Calculated properties

Compound	Symmetry	Method	Unit cell volume [Å³]	Number of formula units Z	Volume per atom [Å³]
Tl₂AlGaS₄ (thallium aluminum gallium sulfide)	#121	rMS-RPBEl	422.9	2	26.43